Calculated properties

DFT-HSE06 predicts that In4N2PAs (Pm) has a unit cell volume of 166.4 Å³ and a number of formula units Z of 1.

PET-OMat-S (machine-learned potential) predicts that the magnesium lanthanum cobalt phosphide MgLaCo2P2 (P-3m1) has a unit cell volume (6 atoms) of 95.04 Å³.

DFT-PBEsol predicts that AcAt3 (P6_3/m) has a volume of the unit cell (8 atoms) of 350.9 Å³.

DFT-r2SCAN predicts that the Zr-Tl compound Zr5Tl (P-62m) has a cell volume V (Z = 1) of 138.8 Å³ and a volume per atom of 23.13 Å³.

DFT-PBE predicts that the indium lithium oxide In3Li5O4 (C2/m) has a cell volume (Z = 2) of 335.4 Å³.

DFT-PBEsol predicts that Li2LaRhO4 (P2/m) has a unit cell volume (8 atoms) of 91.23 Å³ and a volume per atom of 11.40 Å³.

DFT-PBE gives K2CO3 (P63/mmc) a unit-cell volume (Z = 2) of 207.0 Å³ and a volume per atom of 17.25 Å³.

DFT-HSE06 predicts that the copper indium sulfide CuInS2 (P3m1) has a unit cell volume (4 atoms) of 78.06 Å³.

MACE-MPA-0 (machine-learned potential) predicts that the Mg-Zn-Ga compound MgZnGa (I4mm) has a unit cell volume (6 atoms) of 110.2 Å³ and a volume per atom of 18.36 Å³.

r²SCAN+U gives inverse spinel CuCo2O4 (Imma) a unit cell volume of 272.4 Å³ and a number of formula units Z of 4.

DFT-PBEsol gives the indium copper oxide InCuO (C2/c) a cell volume V of 428.1 Å³, a number of atoms in the cell of 24 and a volume per atom of 17.84 Å³.

PET-MAD-S 1.6 (machine-learned potential) gives Ca2C2At (C2/c) a conventional cell volume of 468.5 Å³, a number of formula units Z of 4 and a volume per atom of 23.43 Å³.

PET-OMat-S (machine-learned potential) gives LaCoSi3 (I4mm) a unit cell volume of 168.7 Å³ and a number of atoms in the cell of 10.

DFT-PBEsol predicts that MgCd2S3 (Cmc21) has a unit-cell volume (Z = 4) of 574.7 Å³.

DFT-HSE06 predicts that Zn5Re2N8 (P-4) has a unit cell volume of 194.4 Å³ and a number of formula units Z of 1.

DFT (LDA) gives V4Co4SiGe3 (P-43m) a volume of the conventional unit cell of 156.1 Å³ and a number of formula units Z of 1.

SevenNet-0 (machine-learned potential) predicts that NbTaCSi (R3m) has a conventional cell volume (hexagonal axes, Z = 3) of 170.9 Å³.

PET-OMat-S (machine-learned potential) gives the strontium cadmium silicide SrCdSi (P6_3/mmc) a cell volume V of 162.2 Å³ and a number of formula units Z of 2.

DFT-r2SCAN predicts that Co2NiGa3 (P-3m1) (remark: doubtful) has a conventional cell volume of 142.0 Å³, a number of formula units Z of 2 and a volume per atom of 11.83 Å³.

DFT-r2SCAN predicts that the Ti-Sn compound Ti5Sn2 (R-3m) has a conventional cell volume (hexagonal axes) of 387.9 Å³ and a number of atoms in the cell of 21.

DFT-HSE06 gives the lead magnesium tin sulfide Pb2MgSn2S5 (R-3m) a conventional cell volume (hexagonal axes, 30 atoms) of 719.7 Å³.

PBEsol+D3 predicts that the strontium magnesium sulfide SrMg3S4 (Cmmm) has a unit-cell volume (Z = 2) of 312.7 Å³ and a volume per atom of 19.54 Å³.

mBEEF predicts that ordered K0.2Na0.8Br (Immm) has a unit cell volume (20 atoms) of 565.4 Å³.

SevenNet-0 (machine-learned potential) predicts that the niobium tungsten oxide Nb3WO8 (C2/m) (remark: doubtful: it relaxed to a cell whose proportions differ from the given one's by over 8%) has a unit-cell volume of 298.4 Å³, a number of atoms in the cell of 24 and a volume per atom of 12.44 Å³.

DFT-PBEsol predicts that Mg4SnSiO8 (I-4) has a unit cell volume (28 atoms) of 350.3 Å³.

PET-OMat-S (machine-learned potential) gives the beryllium cadmium telluride BeCd2Te3 (P3m1) a unit-cell volume (Z = 1) of 189.6 Å³.

r²SCAN+rVV10 gives ErSF (P4/nmm) a unit-cell volume (6 atoms) of 92.58 Å³.

DFT-r2SCAN gives LaWO4 (I41/a) a volume of the unit cell of 343.3 Å³ and a number of atoms in the cell of 24.

DFT-HSE06 gives the sodium sulfide NaS (P-6m2) a unit cell volume (4 atoms) of 91.39 Å³ and a volume per atom of 22.85 Å³.

DFT-HSE06 gives the Ir-Pt-Cu-Al compound IrPtCu2Al2 (Fmm2) a unit cell volume of 348.0 Å³ and a number of formula units Z of 4.

HISS predicts that the calcium gold silicide CaAu3Si (I4mm) (remark: doubtful: it relaxed to a cell whose proportions differ from the given one's by over 8%) has a volume of the unit cell (Z = 2) of 205.3 Å³.

DFT-PBEsol predicts that Cr3Ge (Pm-3n) has a cell volume V of 92.80 Å³ and a number of formula units Z of 2.